* ordered In0.75Al0.25As (Amm2), Pb_In (site 1 of 2), sublattice concentration 1/12: PBEsol+D3 (remark: doubtful: it includes the strain energy of another functional's geometry) ΔE_sub 1.2 eV
* MgAl2O4 (I4_1/amd), Pt_Al, sublattice concentration 1/8: HSE06 hybrid DFT ΔE_sub 8.1 eV
* La2MnPt4Si3 (P-4m2), Co_Mn, sublattice concentration 1/4: PET-OMat-S (machine-learned potential) (remark: not the ground state) ΔE_sub 0.3 eV
* CsCl-type CoSi, Cu_Si, sublattice concentration 1/16: DFT-LDA (remark: doubtful: it includes the strain energy of another functional's geometry) ΔE_sub -0.1 eV